{"formula": "KTlCdGeTe4", "sg": "I222, #23", "xc": "r2SCAN+rVV10", "C11 [GPa]": 61.4, "C12 [GPa]": 14.0, "C13 [GPa]": 13.2, "C22 [GPa]": 39.0, "C23 [GPa]": 17.1, "C33 [GPa]": 37.9}
{"formula": "Sn3Si", "sg": "P-1", "xc": "r2SCAN meta-GGA", "mass density [g/cm3]": 5.12, "signed distance to the hull of all other phases (positive above) [meV per atom]": 65, "cohesive energy [eV/atom]": 3.55, "DOS(EF) [per eV per atom]": 0.11}
{"formula": "ScZr2MgN", "sg": "P4/mmm, #123", "xc": "PET-OMat-S (machine-learned potential)", "lowest optical phonon frequency at Γ (imaginary shown as negative) [cm-1]": 172.9}
{"formula": "silver(I) nitrate", "sg": "R3c, #161", "xc": "r2SCAN meta-GGA", "remark": "signs depend on the cell's orientation", "r13^el [pm/V]": -2.01, "r33^el [pm/V]": -2.42, "r51^el [pm/V]": -3.00, "r22^el [pm/V]": 2.72}
{"formula": "Ta3Sb2S6", "sg": "P63/mcm, #193", "xc": "r2SCAN meta-GGA", "shortest Ta–S distance [Å]": 2.46, "shortest Sb–S distance [Å]": 2.74}
{"formula": "C2H5N5", "sg": "P21/c", "xc": "r2SCAN+rVV10 shifted to the HSE06 gap", "long-wavelength refractive index": 1.72, "clamped-ion dielectric permittivity ε(∞)": 2.97, "optical constant n at 589 nm": 1.75, "optical anisotropy Δn in the long-wavelength limit": 0.306, "Δn at 589 nm": 0.326, "Abbe no.": 40}
{"formula": "Ge2SeS", "sg": "Pmc21", "case": "N on S's site, in the growth that favours it most", "xc": "r2SCAN+rVV10 with HSE06 band edges", "remark": "further charges may be stable", "defect formation energy with EF halfway between the VBM and CBM [eV]": 1.84}
{"formula": "C in place of Si at the interface of SiO2 on Si(001), graded model", "case": "1.69×10¹⁴ per cm²", "xc": "r2SCAN meta-GGA", "remark": "an idealized interface; this method failed its lab check", "E(impurity at interface) − E(impurity in bulk Si) [eV]": -0.68, "ΔV_dopant (electron energy, SiO2 − Si) [eV]": -0.03}
{"formula": "Sr2PdBi3", "sg": "Pmm2, #25", "xc": "r2SCAN+rVV10", "CIE 1976 lightness": 74, "a* value": -2, "CIE 1976 b* coordinate": -1, "colour coordinate C* (CIELAB)": 2}
{"formula": "MoTeO6", "sg": "R-3, #148", "case": "F_O defect, chemical potentials set by the host's decomposition products", "xc": "r2SCAN with HSE06 band edges", "defect formation energy with EF halfway between the VBM and CBM [eV]": -0.72}
{"formula": "antiperovskite Ca3PbO", "sg": "Pm-3m", "case": "(100) surface, ending in half a plane of Ca2O over CaPb, from the bulk band edges", "xc": "r2SCAN meta-GGA", "remark": "The ionisation energy lies outside the usual range, so it may be wrong", "surface IP [eV]": 1.7}
{"formula": "Na2Sc2RuO6", "sg": "C2/m, #12", "xc": "r2SCAN shifted to the HSE06 gap", "calculated blueshift of the absorption onset from the bandgap [eV]": 0.05, "E_onset (direct absorption, α = 10/μm) [eV]": 3.53, "α_direct at λ = 589 nm [per μm]": 0.00, "theoretical maximum power conversion efficiency of a 0.5 μm thick solar cell from direct absorption [%]": 7.1}
{"formula": "FeGeO3", "sg": "C2/c", "xc": "r2SCAN+U", "C44 [GPa]": 45.4, "C55 [GPa]": 44.7, "C66 [GPa]": 31.9, "C15 [GPa]": 31.4, "C25 [GPa]": 10.9, "C35 [GPa]": 5.3}
{"formula": "Pb2NbO2(SeO3)2Cl", "sg": "P21", "xc": "r2SCAN meta-GGA", "remark": "signs depend on the cell's orientation", "EO coefficient r22 [pm/V]": 7.32, "EO coefficient r32 [pm/V]": 2.44, "EO coefficient r12 [pm/V]": 1.67, "EO coefficient r43 [pm/V]": 1.03, "EO coefficient r61 [pm/V]": 0.78, "EO coefficient r63 [pm/V]": 0.69}
{"formula": "β-trisilicon tetranitride", "case": "Hf_Si-P_Si", "xc": "r2SCAN meta-GGA", "metastable transition level ε(+/0) measured from the VBM [eV]": 3.32, "metastable transition level ε(0/-) measured from the VBM [eV]": 2.81, "metastable transition level ε(-/2-) measured from the VBM [eV]": 4.21, "metastable transition level ε(2-/3-) measured from the VBM [eV]": 3.75, "metastable transition level ε(3-/4-) measured from the VBM [eV]": 4.65}
{"formula": "LiLaScCd", "sg": "F-43m", "xc": "r2SCAN meta-GGA", "lowest optical phonon frequency at Γ (imaginary shown as negative) [cm-1]": 101.0}
{"formula": "ScWN3", "sg": "P21/m, #11", "case": "N_i defect", "xc": "r2SCAN with HSE06 band edges", "remark": "further charges may be stable", "transition level ε(3+/+) measured from the VBM [eV]": 1.00, "transition level ε(3+/+) measured down from the CBM [eV]": 1.58, "transition level ε(+/0) measured from the VBM [eV]": 1.52, "transition level ε(+/0) measured down from the CBM [eV]": 1.07, "transition level ε(0/-) measured from the VBM [eV]": 2.28, "transition level ε(0/-) measured down from the CBM [eV]": 0.31}
{"formula": "ZrV3P2", "sg": "I4mm, #107", "xc": "DFT-LDA", "remark": "doubtful: it includes the strain energy of another functional's geometry", "E_f [eV/atom]": -0.9}
{"formula": "(110) BeGeAs2 surface", "sg": "I-42d, #122", "xc": "HSE06, as a correction to r2SCAN+rVV10", "surface ionisation potential at the HSE06 level [eV]": 5.31, "surface hybrid-functional (HSE06) electron affinity at the most stable facet [eV]": 4.09}
{"formula": "(102) Y2BiO5 surface", "sg": "P21/c, #14", "case": "2 Y termination above YBi", "xc": "r2SCAN meta-GGA", "work function Φ [eV]": 3.6}
{"formula": "VS", "sg": "Pnma", "case": "(110) surface, 8.3 Å film", "xc": "r2SCAN meta-GGA", "remark": "doubtful: the cells may differ in a second way, such as a distortion that only some of them made, so their differences needn't come from the stated change", "surface energy γ [J m⁻²]": 1.5}
{"formula": "Pd9In2Te", "sg": "P4/mmm, #123", "xc": "r2SCAN meta-GGA", "ħω_p [eV]": 2.81, "Fermi velocity vF (rms) [×10⁵ m/s]": 3.25, "ρ0 × λ [×10⁻¹⁶ Ω m²]": 24.7, "lowest Drude plasma frequency [eV]": 2.37, "ħω_p (max) [eV]": 3.00, "figure of merit ρλ along the optimal transport axis [×10⁻¹⁶ Ω m²]": 21.4}
{"formula": "POFCl2", "sg": "P21/c, #14", "case": "at p = 6 GPa", "xc": "r2SCAN+D4", "cell volume per atom [Å³/atom]": 16}
{"formula": "AgCuAl2S4", "sg": "I-42m, #121", "case": "mobile holes (h⁺)", "xc": "r2SCAN with spin–orbit coupling", "Seebeck coefficient (1e+18 cm⁻³ doping, 600 K) [μV/K]": 728, "Seebeck coefficient (1e+19 cm⁻³ doping, 600 K) [μV/K]": 530, "Seebeck coefficient (1e+20 cm⁻³ doping, 600 K) [μV/K]": 336, "Seebeck coefficient (1e+21 cm⁻³ doping, 600 K) [μV/K]": 166}